Calculated properties

cubic AlCrFeRu (F-43m, cubic) / r²SCAN / conventional cell volume (Z = 4) 201.4 Å³
trigonal Cl6In2Zr (P-3m1, trigonal) / rev-vdW-DF2 / volume of the conventional unit cell (Z = 1) 247.0 Å³
trigonal In2Li2Sn (P-3m1, trigonal) / r²SCAN+rVV10 / conventional cell volume 106.2 Å³ / number of atoms in the cell 5
orthorhombic Ca2MoO4 (Pbca, orthorhombic) / r²SCAN+U / volume of the unit cell (28 atoms) 369.6 Å³
tetragonal As5Rh5Ta4 (I-4, tetragonal) / r²SCAN / cell volume (28 atoms) 517.2 Å³ / volume per atom 18.47 Å³
monoclinic Ga3Sc4Si5 (Cm, monoclinic) / PET-OMAD-S (machine-learned potential) / volume of the conventional unit cell 402.7 Å³ / number of atoms in the cell 24
orthorhombic B6Nb4V (Cmmm, orthorhombic) / r²SCAN / volume of the conventional unit cell 230.0 Å³ / number of atoms in the cell 22
rhombohedral Be15Hf2Ni2 (R-3m, rhombohedral) / r²SCAN / volume of the unit cell (hexagonal axes, Z = 3) 540.9 Å³